Within r2SCAN+rVV10, BiSbAs (C2/m) is found to have a mean Bi Bader volume of 31.1 Å³, a mean Sb Bader volume of 28.8 Å³ and a mean As Bader volume of 28.9 Å³.
Within r2SCAN meta-GGA, La₃ZnGe (P1̄) is found to have a mean La Bader volume of 29.4 Å³, a mean Zn Bader volume of 27.3 Å³ and a mean Ge Bader volume of 34.0 Å³.
Within r2SCAN+rVV10, In2Se (Pnnm) is found to have a mean In Bader volume of 26.2 Å³ and a mean Se Bader volume of 30.9 Å³.
SnVSbO₆ (P4₂nm) was studied in r2SCAN+U, where its mean Sn Bader volume equals 9.8 Å³, its mean V Bader volume equals 8.0 Å³, its mean Sb Bader volume equals 9.0 Å³ and its mean O Bader volume equals 12.6 Å³.
Within r2SCAN meta-GGA, HfCrMn (Pm) is found to have a mean Hf Bader volume of 15.7 Å³, a mean Cr Bader volume of 15.7 Å³ and a mean Mn Bader volume of 16.3 Å³.
TiV3B4 (Pmm2) was studied in r2SCAN meta-GGA, where its mean Ti Bader volume equals 8.7 Å³, its mean V Bader volume equals 9.3 Å³ and its mean B Bader volume equals 9.5 Å³.
Sc₂MgZnGa₂ (P6̄m2) was studied in r2SCAN meta-GGA, where its mean Sc Bader volume equals 12.8 Å³, its mean Mg Bader volume equals 6.6 Å³, its mean Zn Bader volume equals 18.8 Å³ and its mean Ga Bader volume equals 29.8 Å³.
Within r2SCAN meta-GGA, Ta₃Cr₈Ga (P3m1) is found to have a mean Ta Bader volume of 15.2 Å³, a mean Cr Bader volume of 12.5 Å³ and a mean Ga Bader volume of 14.7 Å³.
LiGdTe₂ (R3̄m) was studied in r2SCAN+rVV10, where its mean Li Bader volume equals 4.3 Å³, its mean Gd Bader volume equals 18.6 Å³ and its mean Te Bader volume equals 46.3 Å³.
Within r2SCAN meta-GGA, Ba₂Ag₃Zn₄In (P4̄m2) is found to have a mean Ba Bader volume of 27.4 Å³, a mean Ag Bader volume of 25.7 Å³, a mean Zn Bader volume of 20.0 Å³ and a mean In Bader volume of 26.5 Å³.
Within r2SCAN+rVV10, C₈H₈Cu₂N₈ (P2₁/c) is found to have a mean Cu Bader volume of 13.8 Å³, a mean C Bader volume of 9.8 Å³, a mean N Bader volume of 13.8 Å³ and a mean H Bader volume of 5.9 Å³.
Within r2SCAN meta-GGA, Sr₁₁Ru₄O₂₄ (I4₁/a) is found to have a mean Sr Bader volume of 16.0 Å³, a mean Ru Bader volume of 9.0 Å³ and a mean O Bader volume of 13.8 Å³.